Calculations on Ag3BiSe4 (I-42m) with r2SCAN yield a unit-cell volume of 452.5 Å³, a number of formula units Z of 2 and a volume per atom of 28.28 Å³.